Calculated properties

compound, space group, system, functional, remark, result
AgH2OCl, Pmma, "+2% biaxial strain in the (001) plane, other dimensions held", DFT-PBEsol, -, electron band mass 0.36 m_e
tetragonal LiCuO, "I4/mmm, #139", "O monovacancy (VO), under the most favorable growth conditions for the defect", r2SCAN with HSE06 band edges, -, defect formation energy at mid-gap 2.56 eV
trigonal Hf₂NiPd₃Al₂, "P3m1, #156", -, DFT-r2SCAN, -, elastic shear modulus 60.1 GPa; E-modulus 161 GPa; Poisson's ratio ν 0.34; mass density 10.1 g cm⁻³; bulk modulus (K) 166 GPa; universal anisotropy index (5G_V/GR + KV/KR − 6) 0.13
orthorhombic FeIr₂, "Immm, #71", -, DFT-r2SCAN, -, formation energy per atom -0.05 eV per atom
tetragonal MgTiAuIn, "P4mm, #99", -, DFT-r2SCAN, -, 3d orbital population per Ti atom (occupied states) 2.9; band center ε_3d − EF of occupied Ti states -1.66 eV; 5d orbital population per Au atom (occupied states) 9.7; band center ε_5d − EF of occupied Au states -5.35 eV; 5s orbital population per In atom (occupied states) 1.3; band center ε_5s − EF of occupied In states -5.98 eV
orthorhombic Sc₃BiSe₂, "Immm, #71", -, TASK, -, DOS within ~0.2 eV of EF 0.532 states/eV per atom
monoclinic Ag₃FeV₂O₈, "C2/c, #15", -, DFT-HSE06, -, calculated smallest valence-to-conduction band separation at the same k-point 2.86 eV
delafossite YCuO₂, "R3̄m, #166", "O-site F (FO), under the most favorable growth conditions for the defect", r2SCAN with HSE06 band edges, further charges may be stable, ΔEf(q = +1) with the Fermi energy at the VBM 0.33 eV; ΔEf(q = 0) with the Fermi energy at the VBM 2.82 eV; ΔEf(q = -1) with the Fermi energy at the VBM 5.55 eV
tetragonal WMnIr₂, "I4/mmm, #139", -, r2SCAN + spin-orbit coupling, -, orbital moment per Mn atom (M ∥ c) 0.059 μB; orbital moment per Mn atom (M ∥ a) 0.047 μB
tetragonal ordered Mg₀.₅Cd₀.₂₅Hg₀.₂₅Se, "I4̄, #82", -, DFT-HSE06, -, calculated E_gap 2.04 eV
La8IrPt2, C2/m, -, DFT-r2SCAN, -, 5d orbital population per Pt atom (occupied states) 8.9; band center ε_5d − EF of occupied Pt states -3.58 eV
tetragonal HfZr₂RuN₄, "I4/mmm, #139", -, DFT-HSE06, doubtful: it includes the strain energy of another functional's geometry, formation energy per atom -1.27 eV per atom
orthorhombic CuZnIn₂, "Amm2, #38", -, DFT-r2SCAN, -, interband contribution to ε2 at 3 eV 7.4; interband contribution to ε2 at 5 eV 2.6
La2Pd3PtSi4, P-4m2, -, DFT-r2SCAN, -, electric field gradient (EFG) Vzz at lanthanum nuclei 2.72 ×10²¹ V/m²; electric field gradient asymmetry η at the lanthanum nucleus 0.51; magnitude of the La quadrupole coupling constant 13.5 MHz; highest pure quadrupole resonance frequency of lanthanum 2.82 MHz
NaSc2BiO6, R3, "neutral Bi vacancy, 40-atom cell, from the pure elements", DFT-PBEsol, -, formation enthalpy 10.09 eV
tetragonal NiPd₂Pt₂, "I4/mmm, #139", -, DFT-r2SCAN, -, elastic shear modulus 82.9 GPa; E-modulus 221 GPa; Poisson's ratio ν 0.33; mass density 15.4 g cm⁻³; bulk modulus (K) 219 GPa; universal anisotropy index (5G_V/GR + KV/KR − 6) 0.52
cubic TiNbMoCu, "F4̄3m, #216", -, DFT-PBEsol, -, elastic stiffness constant C44 70.14 GPa; Poisson's ratio from the Hill-averaged bulk and shear moduli 0.373; polycrystalline P-wave velocity 5.557 km/s; aggregate shear-wave velocity VS 2.499 km/s; elastic-constant Debye temperature TD 338.9 K
monoclinic Bi₂NpMoO₈, "C2/m, #12", -, r2SCAN+U, -, saturation magnetisation μ_0M_s 0.20 T
K6MnS4, P63mc, -, r2SCAN+rVV10, -, density-of-states mass of conduction electrons 0.49 m_e; effective density of states at the conduction band edge at 300 K 8.7e+18 cm^-3; separation between the lowest conduction band and the next one of the same spin 1.05 eV; effective mass of holes 9.3 m_e; hole DOS effective mass 11 m_e; hole effective density of states (Nv) at 300 K 8.7e+20 cm^-3
Mg2Sn2As3P, C2, -, r2SCAN+rVV10, -, density-of-states mass of conduction electrons 0.11 m_e; effective density of states at the conduction band edge at 300 K 9.7e+17 cm^-3; energy separation to the next conduction band 0.50 eV; effective mass of holes 0.49 m_e; hole DOS effective mass 0.68 m_e; hole effective density of states (Nv) at 300 K 1.4e+19 cm^-3
hexagonal Sr₂Mg₁₂Pt₇, "P6̄, #174", (415̄0) facet, DFT-r2SCAN, -, E_surf 1.02 J/m2
BiSc6O12, R-3, -, DFT-r2SCAN, "may be too low, without LO-TO splitting", highest lattice vibrational frequency 661 1/cm
monoclinic Nb₂V₃W₆, "C2/m, #12", -, DFT-r2SCAN, -, formation energy per atom -0.05 eV per atom
HfFe4Sb, F-43m, -, DFT-r2SCAN, -, density of states at the Fermi energy including spin-orbit interaction 0.22 per eV per atom
triclinic CuWO₄, "P1̄, #2", "Cu-site Re (ReCu), site fraction 1/4", DFT-PBEsol, not the ground state, DOS within ~0.4 eV of EF 0.404 states/eV per atom; spin polarization around the Fermi energy 34.58 %; total magnetic moment per cell 2 μB
monoclinic SrCe₃S₆, "P2₁/m, #11", -, r2SCAN+rVV10, -, plasma energy ħω_p 0.22 eV; root-mean-square Fermi velocity 0.19 ×10⁵ m/s; ρλ 226 ×10⁻¹⁶ Ω m²; lowest Drude plasma frequency 0.04 eV; maximum plasma frequency 0.37 eV; ρ × λ (best axis) 78.5 ×10⁻¹⁶ Ω m²
Cr3PdB3, Cmcm, -, DFT-r2SCAN, -, d(log moment)/d(log volume) 2.23; bulk modulus (K) 168 GPa
monoclinic CdPdH₂F₈, "C2/m, #12", -, r2SCAN+rVV10, -, hole effective mass along the a axis 3.1 m_e; mh* along b 3.9 m_e
Na2UTiS4, P2/m, -, DFT-r2SCAN, -, magnetic moment per atom 0.00 μB per atom
triclinic C₈H₆BrIN₂O₃, "P1̄, #2", -, r2SCAN+rVV10, -, elastic stiffness C44 4.1 GPa; elastic stiffness C55 5.8 GPa; elastic stiffness C66 18.4 GPa; elastic stiffness C14 -1.9 GPa; elastic stiffness C15 1.8 GPa; elastic stiffness C16 -10.3 GPa
trigonal AsSeCl, "P3m1, #156", -, PET-MAD-S 1.6+D3(BJ) (machine-learned potential), -, lowest zone-center optical phonon frequency (negative if imaginary) 95.00 1/cm
Sc2OBr3, C2/m, -, r2SCAN+rVV10 shifted to the HSE06 gap, -, "589 nm refractive index along an indicatrix axis inclined at 10° to a 1.08; refractive index nb at 589 nm 2.62; refractive index (589 nm, nearly ⊥ ab plane) 3.09"